r2SCAN+rVV10 gives PdK₂As₂ [Cmcm] (temp. 300 K) a frequency below which heat is carried (50%) of 26 cm-1 and a frequency below which heat is carried (90%) of 87 cm-1.
DFT (r2SCAN) predicts that ScYOSe₂ [P4/nmm] (temp. 600 K) has a frequency below which heat is carried (50%) of 85 cm-1 and a frequency below which heat is carried (90%) of 423 cm-1.
r2SCAN+U gives Ni₃Ba₂O₈ [C2/m] (temp. 600 K) a frequency below which heat is carried (50%) of 67 cm-1 and a frequency below which heat is carried (90%) of 269 cm-1.
DFT (r2SCAN) predicts that half-Heusler PdYSb (temp. 600 K) has a frequency below which heat is carried (50%) of 65 cm-1 and a frequency below which heat is carried (90%) of 122 cm-1.
DFT (r2SCAN) predicts that Ga₃CuP₂Se₂ [P4̄m2] (temp. 600 K) has a frequency below which heat is carried (50%) of 39 cm-1 and a frequency below which heat is carried (90%) of 107 cm-1.
r2SCAN+rVV10 predicts that SnCaBaSb₂ [Cmc2₁] (temp. 300 K) has a frequency below which heat is carried (50%) of 25 cm-1 and a frequency below which heat is carried (90%) of 73 cm-1.
r2SCAN+rVV10 gives Bi₂InLiK₂ [Ibam] (temp. 300 K) a frequency below which heat is carried (50%) of 23 cm-1 and a frequency below which heat is carried (90%) of 77 cm-1.
DFT (r2SCAN) predicts that MoLi₆N₄ [P4₂/nmc] (temp. 300 K) has a frequency below which heat is carried (50%) of 83 cm-1 and a frequency below which heat is carried (90%) of 293 cm-1.